DFT results

[HSEsol] Al2FeIr2NiTi2 (#115): conventional cell volume = 103.7 Å³, number of atoms in the cell = 8
[DFT (PBE)] CdS2TeZn2 (#44): unit cell volume = 299.4 Å³, number of atoms in the cell = 12, volume per atom = 24.95 Å³
[MS-B86bl] Au2Al (P63/mmc): unit cell volume (6 atoms) = 103.4 Å³, volume per atom = 17.23 Å³
[vdW-DF3-opt1] AgGa2LiTe4 (#82): unit cell volume = 477.2 Å³, number of atoms in the cell = 16
[DFT (r2SCAN)] Co5Pt4 (#139): conventional cell volume = 234.7 Å³, number of formula units Z = 2, volume per atom = 13.04 Å³
[r²SCAN+rVV10] HgSnTe4Zn (#113): cell volume V = 466.2 Å³, number of atoms in the cell = 14
[optB88-vdW] Cu2Na4PSb (#38): cell volume (16 atoms) = 351.6 Å³
[EAM (force field)] Cu5Mo (#167): volume of the unit cell (hexagonal axes) = 459.4 Å³, number of atoms in the cell = 36, volume per atom = 12.76 Å³
[DFT (r2SCAN)] Fe3Pt5 (#72): conventional cell volume = 460.8 Å³, number of atoms in the cell = 32, volume per atom = 14.40 Å³
[DFT (PBEsol)] Br6CsHgIn (#149): cell volume V (9 atoms) = 349.9 Å³
[r²SCAN+U] Ag3AuCu8O6 (#2): unit cell volume = 260.6 Å³, number of formula units Z = 1
[DFT (r2SCAN)] AcPdTaO6 (P-31c): unit cell volume = 259.2 Å³, number of formula units Z = 2, volume per atom = 14.40 Å³
[r²SCAN+U] CuMg5O6 (#5): cell volume = 449.3 Å³, number of formula units Z = 4
[SCAN0] N4NbTaZn (#74): conventional cell volume = 327.9 Å³, number of atoms in the cell = 28
[PET-OMat-S (machine-learned potential)] WTa2 (P-3m1): cell volume (Z = 1) = 52.40 Å³
[r²SCAN+U] Ag2AlCoF7 (#15): unit-cell volume = 556.2 Å³, number of formula units Z = 4